- tetragonal Ta-Mn-Cu-Pt compound Ta2MnCuPt12 (#139), +1% equibiaxial strain in (001), other strain components zero: r²SCAN calculated Eg 0.00 eV
- Ba3In2GeSi (Imm2): HSE calculated Eg 0.00 eV
- cubic Br1 Ga3 Li4 O12 Si3 (#218): HSE calculated Eg 5.61 eV
- tetragonal Ba2 F1 O3 Sc1 (#129), uniaxial ε_[001] = -2.4%, ε⊥ = 0: HSE calculated Eg 5.15 eV
- monoclinic Y-Zr-Ni compound Y2Zr3Ni2 (#12): r²SCAN calculated Eg 0.00 eV
- SbAsTe3 (C2/m): HSE calculated Eg 0.49 eV
- rhombohedral YNbC2 (yttrium niobium carbide) (#166): HSE calculated Eg 0.00 eV
- Rb2TeCl4Br2 (I4/mmm), +1.6% uniaxial strain along [110]: RS-DDH calculated Eg 3.88 eV